Computed values

[r2SCAN] FeMo3Ta4 (Pmmm): theoretical band gap including spin-orbit coupling = 0.00 eV
[HSE06] CoGdTeO6 (P-31c): theoretical bandgap energy = 4.59 eV
[r2SCAN+D3(BJ)] RhCuF4 (Cmmm): mass per unit volume = 5.608 g cm⁻³, average nearest-neighbor distance = 1.986 Å, unit-cell parameter a = 6.528 Å, unit-cell parameter b = 6.629 Å, lattice parameter c = 3.317 Å, average Cu-site bond length (6 nearest neighbors) = 2.068 Å
[r2SCAN+rVV10] Zn3AsI2Cl (Pm): electron DOS mass m_de = 0.22 mₑ, effective density of states in the conduction band at 300 K = 2.6e+18 cm^-3, energy of the next conduction band above the lowest one = 1.02 eV, effective mass (holes) = 0.41 mₑ, hole density-of-states effective mass = 1.0 mₑ, N_v at 300 K = 2.6e+19 cm^-3
[r2SCAN+rVV10] carbonyl sulphide (R3m): Bader partial charge averaged over C sites = 0.57 e, Bader partial charge averaged over O sites = -1.17 e, Bader partial charge averaged over S sites = 0.59 e
[r2SCAN] GaAg (R-3m): electric field gradient V_zz at Ag = -1.05 ×10²¹ V/m², Ag quadrupolar asymmetry parameter η_Q = 0.00, electric field gradient V_zz at Ga = -4.17 ×10²¹ V/m², Ga quadrupolar asymmetry parameter η_Q = 0.00, abs(C_Q) for Ga = 17.2 MHz, highest ν_NQR(Ga) = 8.62 MHz
[r2SCAN] VB deposited on AlGaN2(10-10): interfacial energy σ = 2.36 J m-2
[r2SCAN] Hf6PtSn2 (P-62m): imaginary part of the interband dielectric function at 3 eV = 13, imaginary part of the interband dielectric function at 5 eV = 10